Task: estimate the r2SCAN+D4 result for orthorhombic LiBiSeBr$_2$ (Cmcm).
Answer: magnetic moment 0.00 μB/formula unit

Q: What does DFT (r2SCAN) give for La4MgGa (Pm)?
A: The magnetic moment per formula unit is 0.64 μB.

Q: What does DFT (r2SCAN) give for hexagonal Li$_4$OsIr (P6$_3$/mmc)?
A: The net moment is 0.00 μB/formula unit.

Q: What does DFT (r2SCAN) give for full-Heusler Ru$_2$TiGe?
A: The magnetic moment per formula unit is 0.00 μB.